DFT results

Calculations on Al2Pd4TiSc [P4/mmm] with r²SCAN yield an unscreened Drude ħω_p of 4.43 eV, a smallest principal value of unscreened ħω_p of 4.35 eV, a lowest plasmon frequency of 12.90 eV, a −Re(ε)/Im(ε) at a wavelength of 633 nm of 0.18, a solar absorptance of an opaque sample of 44 % and a VLT (10 nm film) of 36 %.